Compound & Space group & Case & Functional & Remark & Result \\
\hline
AgNbS₂ & P6₃/mmc & - & r²SCAN & - & interband onset 0.68 eV; sunlight absorbed by an opaque piece 62 %; daylight through a 10 nm film 44 %; width of hyperbolic range 0.00 eV; mean interband ε2 from 800 to 2500 nm 7.5 \\
Ni2SnTe3 & P-3m1 & - & r2SCAN+rVV10 & - & shear modulus 24.6 GPa; Young's modulus 64.0 GPa; Poisson ratio 0.30; density 7.67 g/cm³; hydrostatic bulk modulus 51.1 GPa; universal anisotropy index 1.4 \\
S₂SiTeY₄ & P2/m & - & r²SCAN & - & volume 24.3 Å³ per atom \\
AuSn2Te & R-3m & - & r2SCAN+rVV10 & - & permittivity at 633 nm (ε1) -24; permittivity at 633 nm (ε2) 26 \\
HfS₂Se₄TiZr & Cm & - & rVV10 & - & volume 23.9 Å³ per atom \\
GaInO₄Zn & P2/m & V_{Zn}–Al_{Zn} pair, an ordered alloy & HSE06 & the host may rearrange around Al_Zn–v_Zn(+2); a lower state of Al_Zn–v_Zn(+2) may be missing; shallow levels aren't counted & highest stable charge 2 e \\
Zr2FeNiSb2 & I-42d & - & r2SCAN shifted to the HSE06 gap & - & refractive index at 589 nm (across c) 5.82; refractive index at 589 nm (along c) 6.08 \\
Rb2YBiSe4 & P2/m & - & r2SCAN+rVV10 & without LO-TO splitting & top optical phonon 192 cm⁻¹ \\